ScHfN2 (P6_3/mmc) was studied in r2SCAN, where its reflectance at 450 nm equals 17 %, its reflectance at 550 nm equals 30 %, its reflectance at 633 nm equals 45 % and its reflectance at 650 nm equals 47 %.

Within PBEsol, a Zn substitutional on Mg (Zn_Mg) in MgSc2CSn (P2/m) (1/6 substitution) is found to have a DOS within ~0.4 eV of E_F of 0.213 states/eV per atom.

AgGa3As2Se2 (P-4m2) was studied in r2SCAN, where its Ag-site V_zz equals -6.24 ×10²¹ V/m², its η_Q(Ag) equals 0.00, its As-site V_zz equals 0.21 ×10²¹ V/m², its η_Q(As) equals 0.43, its magnitude of C_Q(As) equals 1.62 MHz and its highest NQR transition frequency for As equals 0.833 MHz.

F-43m TmNiSb(110) on I4mm BaSrTi2O6(100) [perovskite (110)] was studied in r2SCAN+rVV10 with HSE06 band edges (remark: 4f levels left out), where its valence-band edge of the film above that of the substrate equals 3.11 eV and its conduction-band edge of the film above that of the substrate equals 0.19 eV.

NaInThCl6 (P-31c) was studied in r2SCAN+rVV10, where its minimum Th–Cl interatomic distance equals 2.69 Å, its minimum Na–Cl interatomic distance equals 2.78 Å and its minimum In–Cl interatomic distance equals 3.13 Å.

chalcopyrite BeSiN2 (P = 5 GPa) was studied in r2SCAN, where its lowest optical-branch frequency at the BZ center (negative for an imaginary mode) equals 458.4 1/cm, its orientation-averaged phonon thermal conductivity at 300 K equals 198.7 W/mK, its phonon thermal conductivity κ_ph in the plane normal to c at 300 K equals 187.1 W/mK, its κ_L along the c axis at 300 K equals 221.8 W/mK and its Tr(κ_L)/3 at 300 K with zero isotopic mass variance equals 208.7 W/mK.

Mn2Pd3Au3 (Immm) was studied in r2SCAN, where its volume magnetization μ_0M equals 0.80 T and its spin polarization of the density of states at the Fermi level equals 14 %.

Within r2SCAN+U, Zn3CoO4 (Pmn2_1) is found to have a maximum on-site magnetic moment of 2.50 μ_B, a volume magnetization μ_0M of 0.00 T and an E(lowest non-FM order) − E(FM) of -1 meV per magnetic atom.

Within r2SCAN+rVV10, C9H10Br3NO (P-1) is found to have an elastic constant C44 of 8.0 GPa, an elastic constant C55 of 11.2 GPa, an elastic constant C66 of 7.5 GPa, an elastic constant C14 of -1.2 GPa, an elastic constant C15 of -2.7 GPa and an elastic constant C16 of 0.8 GPa.

Within r2SCAN, Hf13S24 (P-1) is found to have an elastic constant C11 of 84.3 GPa, an elastic constant C12 of 31.0 GPa, an elastic constant C13 of 28.8 GPa, an elastic constant C22 of 94.2 GPa, an elastic constant C23 of 30.1 GPa and an elastic constant C33 of 99.4 GPa.

Pr on Sr's site in Sr2MgMoO6 (I4/m) was studied in r2SCAN with HSE06 band edges (remark: further charges may be stable; Its formation energy is below zero at every Fermi level, so either the crystal takes up this defect in bulk, or a competing phase that would limit it isn't listed), where its zero-phonon transition energy for hole capture by the q = 0 defect equals 2.94 eV, its structural relaxation energy after a defect of charge 0 captures a hole equals 0.81 eV, its mean phonon energy E_ph for capture of a hole by the 0 charge state equals 75 meV, its Huang–Rhys factor (lower bound) for hole capture in the 0 charge state equals 10.7, its classical hole capture barrier (q = 0) equals 1.41 eV and its luminescence band maximum for radiative capture of a hole by the defect with charge 0 equals 2.13 eV.

Within dielectric-dependent PBE0, the GaN–amorphous Al0.7Ge0.3O1.65 interface (remark: a learned potential made the glass) is found to have a calculated E_g,ins of 6.655 eV.